DFT results

[GGA-PBEsol] tetragonal Ni12In2AlGa (I4/mmm, #139), -2.4% (001) biaxial strain, out-of-plane dimension fixed: average distance from each atom to its closest neighbor = 2.457 Å, shortest bond length from Ga to its first coordination sphere = 2.444 Å, longest Ga–neighbour distance in the first coordination sphere = 2.499 Å
[r2SCAN meta-GGA] tetragonal Pd5Ag2Te (I4mm, #107), +2.4% uniaxial deformation along [001], cell otherwise fixed: average distance from each atom to its closest neighbor = 2.679 Å, shortest bond length from Ag to its first coordination sphere = 2.814 Å, longest Ag–neighbour distance in the first coordination sphere = 2.987 Å